- monoclinic ScAl$_{3}$N$_{4}$ (010) [wurtzite (11-20)]/tetragonal barium peroxide (110) junction: r²SCAN+rVV10 with HSE06 band edges valence offset (film less substrate) 1.10 eV, conduction offset (film less substrate) 2.28 eV
- CuMgCoF6 [C2/c], at 300 K: r²SCAN+U lattice thermal conductivity (a) 3.9 W/(m K), lattice thermal conductivity (b) 3.3 W/(m K), lattice thermal conductivity (c) 2.6 W/(m K)
- Sc-Hf-Fe compound Sc$_{2}$HfFe [Cmcm, orthorhombic]: DFT-r2SCAN Neel temperature 528 K, mean field temperature 681 K, magnon bandwidth 241 meV, slowest magnon speed 43 km/s
- Mg-Ag-In compound Mg$_{3}$Ag$_{4}$In$_{2}$ [P$\bar{3}$m1, trigonal]: DFT-r2SCAN (remark: metallic, and in good metals electrons carry most of the heat) bulk over shear modulus 2.78, longitudinal sound speed 3.88 km/s, transverse sound speed 1.91 km/s, mean sound speed 2.15 km/s, Debye temperature 240 K, minimum lattice thermal conductivity 0.60 W/(m K)
- bcc molybdenum (110)/β-Lu$_{2}$Si$_{2}$O$_{7}$ (110): r²SCAN+rVV10 shortest distance across 2.19 Å, interface dipole 1.25 eV
- strontium tin bismuth arsenide Sr$_{2}$SnBiAs [P2$_{1}$/m, monoclinic]: r²SCAN shifted to the HSE06 gap+SOC computed onset above band gap 0.43 eV, onset of direct absorption at 10 per μm 1.48 eV, direct absorption at 589 nm 31 per μm, efficiency of an ideal solar cell 0.5 μm thick by direct absorption 2.5 %
- CsCl-type neptunium arsenide [Pm$\bar{3}$m, cubic]: DFT-r2SCAN states at Fermi level with spin-orbit coupling 0.94 per eV per atom
- ZrIrSb [F-43m], at 300 K: DFT-r2SCAN median free path (heat carriers) 49 nm, median speed (heat carriers) 2.4 km/s, median lifetime (heat carriers) 21 ps
- Zr2CuGe4 [Cmcm]: DFT-r2SCAN plasma frequency 3.50 eV, rms Fermi velocity 5.54 ×10⁵ m/s, resistivity times mean free path 23.6 ×10⁻¹⁶ Ω m², lowest plasma frequency 2.25 eV, highest plasma frequency 4.09 eV, resistivity times mean free path along best axis 17.8 ×10⁻¹⁶ Ω m²
- calcium nickel phosphide Ca$_{5}$Ni$_{9}$P$_{7}$ [P$\bar{6}$, hexagonal]: DFT-r2SCAN interband ε2 (0.5 eV) 39, interband ε2 (0.75 eV) 25, interband ε2 (1 eV) 29, interband ε2 (1.25 eV) 26, interband ε2 (1.5 eV) 19, interband ε2 (2 eV) 13
- Ti3C2Ge [P63/mmc]: DFT-PBEsol phonon-limited resistivity at 300 K 15.3 μΩ cm; vs measured: resistivity = 28 μΩ cm (312 MAX phase, 300 K)
- non-crystalline HfO$_{2}$-Y$_{2}$O$_{3}$-Ta$_{2}$O$_{5}$ (molar ratio 71.8:21.8:6.4): r²SCAN+rVV10 (remark: a learned potential made the glass) mean Born charge (Hf) 4.88 e, mean Born charge (O) -2.47 e, mean Born charge (Ta) 5.68 e, mean Born charge (Y) 3.93 e
- FeCmO3 [Pnma]: r²SCAN+U electron density of states mass 7.1 m_e, effective density of conduction states at 300 K 4.7e+20 per cm³, distance to the next conduction band of its spin 0.00 eV, hole mass 5.4 m_e, hole density of states mass 10 m_e, effective density of valence states at 300 K 7.9e+20 per cm³
- Cu$_{2}$In$_{2}$Se$_{3}$S [C2, monoclinic], N-for-S substitution, in the growth regime where the defect forms most readily: r²SCAN with HSE06 band edges formation energy with Fermi level in mid gap 2.65 eV
- Y4SnSeS2 [P2/m]: DFT-r2SCAN plasma frequency 3.39 eV, rms Fermi velocity 5.62 ×10⁵ m/s, resistivity times mean free path 25.1 ×10⁻¹⁶ Ω m², lowest plasma frequency 3.10 eV, highest plasma frequency 3.61 eV, resistivity times mean free path along best axis 22.5 ×10⁻¹⁶ Ω m²
- indium gallium chloride InGaCl$_{6}$ [C2, monoclinic]: PET-OMat-S+D3(BJ) (machine-learned potential) bulk modulus 17 GPa